{"formula": "SnNa2CSiO7", "sg": "P21/m, No. 11", "xc": "PBEsol", "cell volume V (Z = 2) [Å³]": 319.9}
{"formula": "AgEuAs", "sg": "P63/mmc, No. 194", "xc": "PBE", "unit cell volume [Å³]": 142.9, "number of formula units Z": 2}
{"formula": "L10 FePt", "sg": "P4/mmm", "xc": "r2SCAN", "unit cell volume [Å³]": 27.83, "number of atoms in the cell": 2, "volume per atom [Å³]": 13.91}
{"formula": "Ti4Ag", "sg": "I4/mmm, No. 139", "xc": "LDA", "cell volume V (10 atoms) [Å³]": 159.4}
{"formula": "IrRuZrSc", "sg": "F-43m, No. 216", "xc": "LDA", "volume of the conventional unit cell [Å³]": 259.2, "number of atoms in the cell": 16, "volume per atom [Å³]": 16.20}
{"formula": "CaLi6Cl8", "sg": "Fm-3m, No. 225", "xc": "PBEsol", "volume of the conventional unit cell (60 atoms) [Å³]": 1113}
{"formula": "ZnCdTe2", "sg": "I-42d, No. 122", "xc": "PBEsol", "volume of the unit cell [Å³]": 495.1, "number of formula units Z": 4, "volume per atom [Å³]": 30.95}
{"formula": "In3Sc6PN2", "sg": "C2/m, No. 12", "xc": "HSE06", "conventional cell volume [Å³]": 446.4, "number of atoms in the cell": 24}
{"formula": "Ru3NiSc2", "sg": "R-3m, No. 166", "xc": "r2SCAN", "unit cell volume (hexagonal axes) [Å³]": 278.3, "number of formula units Z": 3}
{"formula": "MoPt2P7F24", "sg": "R3m, No. 160", "xc": "r2SCAN+rVV10", "cell volume (hexagonal axes) [Å³]": 1543, "number of atoms in the cell": 102}
{"formula": "Ge2BiSb3S8", "sg": "C222, No. 21", "xc": "optB88-vdW", "unit cell volume (Z = 2) [Å³]": 689.0}
{"formula": "BiNaO3", "sg": "R3c, No. 161", "xc": "r2SCAN", "unit cell volume (hexagonal axes, Z = 6) [Å³]": 394.8}